First-principles data

Q: What does r2SCAN+rVV10 with HSE06 band edges give for Fd-3m Mg2GeO4(111) on R-3 CrCl3(0001)?
A: The VBM of the film relative to the substrate is 1.58 eV and the CBM of the film relative to the substrate is 2.92 eV.

Task: estimate the r2SCAN+rVV10 result for C2H8N10O2 (P2_1/c, No. 14).
Answer: effective electron mass at 6° to the a direction 3.3 mₑ and electron effective mass at 6° from the normal to the ab plane 16 mₑ

Q: What does r²SCAN give for AlSc4N5 (Pmn2_1, No. 31)?
A: The calculated E_gap is 0.36 eV.

Task: estimate the GGA-PBEsol result for CrCo2CuO4 (C2/m, No. 12) (biaxial ε∥ = +1.6%, (001) plane).
Answer: magnetic moment 0.53 μ_B/atom